Simulation summary

According to PET-OMat-S (machine-learned potential), orthorhombic Co₃HfIn₃Zn₃Zr₂ (Imm2, No. 44) has a cell volume V (24 atoms) of 395.1 Å³ and a volume per atom of 16.46 Å³.
According to HSE06, ruthenium (Ru) has a conventional cell volume (2 atoms) of 26.43 Å³.
At the PBEsol level, monoclinic IMgS₂Sb (C2/m, No. 12) shows a volume of the unit cell of 486.6 Å³ and a number of atoms in the cell of 20.
At the r2SCAN level, TiTaNiPt (P4mm) shows a volume of the unit cell (4 atoms) of 59.92 Å³.
At the r2SCAN+rVV10 level, Al2TiTe5 (P-1) shows a unit cell volume (Z = 8) of 2056 Å³ and a volume per atom of 32.13 Å³.
At the PBEsol level, ZrRuFeSn (P-43m) shows a unit cell volume of 248.5 Å³, a number of formula units Z of 4 and a volume per atom of 15.53 Å³.
According to HSE06, orthorhombic lithium tetrafluoroaluminate (LiAlF₄) (Pnc2, No. 30) has a cell volume (12 atoms) of 116.6 Å³ and a volume per atom of 9.720 Å³.
According to r2SCAN, orthorhombic perovskite calcium titanate has a unit cell volume (Z = 4) of 222.8 Å³.
According to PBE, rhombohedral LaO₆PbSn₂ (R32, No. 155) has a volume of the conventional unit cell (hexagonal axes, Z = 3) of 442.6 Å³ and a volume per atom of 14.75 Å³.
At the PBEsol level, monoclinic RhSi₂Ti₂ (C2/m, No. 12) shows a unit-cell volume (20 atoms) of 291.6 Å³.
At the MS-B86bl level, cubic Cu₅Sr (F4̄3m, No. 216) shows a cell volume (Z = 4) of 369.0 Å³ and a volume per atom of 15.38 Å³.
According to rev-vdW-DF2, trigonal STeTi (P3m1, No. 156) has a unit cell volume (9 atoms) of 208.1 Å³.
At the PBEsol level, tetragonal AsLiSiZr (P4/nmm, No. 129) shows a conventional cell volume (8 atoms) of 130.7 Å³ and a volume per atom of 16.33 Å³.
At the r2SCAN level, monoclinic lithium oxalate (Li₂C₂O₄) (P2₁/c, No. 14) shows a unit cell volume (Z = 2) of 148.8 Å³ and a volume per atom of 9.300 Å³.
According to SevenNet-0 (machine-learned potential), Sc2In3 (P4/m) has a unit cell volume (Z = 2) of 230.0 Å³ and a volume per atom of 23.00 Å³.
According to PBEsol, rhombohedral CdPb₂SnTe₄ (R3̄m, No. 166) has a conventional cell volume (hexagonal axes, 24 atoms) of 746.4 Å³.
At the PET-OMat-S (machine-learned potential) level, orthorhombic AlCoNiPt (Pmmm, No. 47) shows a unit cell volume (4 atoms) of 50.59 Å³.
At the r2SCAN+rVV10 level, KNaNpSe3 (P21/m) shows a cell volume (12 atoms) of 337.0 Å³.
At the r2SCAN level, trigonal AsHf₁₆Li₃₂N₃₁ (P3m1, No. 156) shows a conventional cell volume of 812.0 Å³, a number of atoms in the cell of 80 and a volume per atom of 10.15 Å³.
According to r2SCAN, cubic Al₈Co₂Fe₃ (I4̄3m, No. 217) has a cell volume V of 672.4 Å³, a number of formula units Z of 4 and a volume per atom of 12.93 Å³.
According to r2SCAN, CuAl2-type NiTa₂ has a conventional cell volume of 185.2 Å³ and a number of formula units Z of 4.
At the MACE-MPA-0 (machine-learned potential) level, orthorhombic ordered MgPb₂S₂.₅Se₀.₅ (Pmm2, No. 25) shows a volume of the conventional unit cell (12 atoms) of 296.1 Å³.
At the HSEsol level, ZnAl2Se4 (I-4) shows a cell volume V of 329.3 Å³, a number of atoms in the cell of 14 and a volume per atom of 23.52 Å³.
According to PET-MAD-S 1.6 (machine-learned potential), HfTiW2Mo2 (Imm2) has a volume of the unit cell of 210.0 Å³ and a number of formula units Z of 2.
According to r2SCAN, BaFeO3 (I4/mmm) has a conventional cell volume (20 atoms) of 248.4 Å³ and a volume per atom of 12.42 Å³.
According to r2SCAN, orthorhombic InPt₂Zn (Cmcm, No. 63) has a unit cell volume of 255.8 Å³, a number of atoms in the cell of 16 and a volume per atom of 15.99 Å³.
At the MACE-MPA-0 (machine-learned potential) level, monoclinic CoGeSc₂Si (C2/m, No. 12) shows a cell volume V (20 atoms) of 329.1 Å³.
According to r2SCAN+rVV10, monoclinic CCPS (CuCrP₂S₆) (P2₁/c, No. 14) has a volume of the conventional unit cell (Z = 4) of 787.2 Å³.
At the r2SCAN+SOC level, Cd2Zn3S2Te3 (R3m) shows a unit cell volume (hexagonal axes) of 818.0 Å³ and a number of formula units Z of 3.
At the HSE06+D3 level, monoclinic Cs₅F₅O₂ (C2/m, No. 12) shows a conventional cell volume (24 atoms) of 640.3 Å³.
At the r2SCAN+D3(BJ) level, trigonal selenium (P3₂21, No. 154) shows a unit-cell volume (3 atoms) of 80.05 Å³.
According to PBEsol, monoclinic O₉Pb₃Ti₂Zr (Cm, No. 8) has a unit-cell volume (Z = 2) of 394.2 Å³ and a volume per atom of 13.14 Å³.